DFT results

Compound, Symmetry, measured, Method, Anisotropic Eliashberg T_c [K]
CdLuPd, P-62m, -, anisotropic Eliashberg theory in PBEsol, 0.8
CuS2, R-3m, "CuS2 (pyrite, Pa-3): superconducting temperature 1.51 K", anisotropic Eliashberg theory in PBEsol, 0.7
Cd2La, P6/mmm, -, anisotropic Eliashberg theory in PBEsol, 2.8
AuBiPb, F-43m, -, anisotropic Eliashberg theory in PBEsol, 0.4
NTiZr, Imma, -, anisotropic Eliashberg theory in PBEsol, 0.0
In5Ni2Pt, R-3m, -, anisotropic Eliashberg theory in PBEsol, 0.0
HLa, Fm-3m, -, anisotropic Eliashberg theory in PBEsol, 0.0
KMg2Hg2, I4/mmm, -, anisotropic Eliashberg theory in PBEsol, 0.4